DFT results

formula & theory & remark & n-SBH [eV] & p-SBH [eV] \\
\hline
Fm$\bar{3}$m TiN(100)/P4/nmm AcOBr(001) Schottky contact & r2SCAN+rVV10 with HSE06 band edges & this method failed a lab check: a barrier's change between two metals on one substrate & 0.417 & 4.77 \\
P63/mcm Hf5Al3N(10-10) on Fm-3m K2Te(110) & r2SCAN+rVV10 with HSE06 band edges & this method failed a lab check: a barrier's change between two metals on one substrate & 0.09 & 2.69 \\
Fm-3m Au(110) on Ama2 Sr2GeSe4(010), fit 2 & r2SCAN+rVV10 with HSE06 band edges & this method failed a lab check: a barrier's change between two metals on one substrate & 1.31 & 1.33 \\
Fm$\bar{3}$m TaN(100)/P3$_1$21 Te(10$\bar{1}$0) Schottky contact, lattice match 2 & r2SCAN+rVV10 with HSE06 band edges & this method failed a lab check: a barrier's change between two metals on one substrate & -0.0332 & 0.445 \\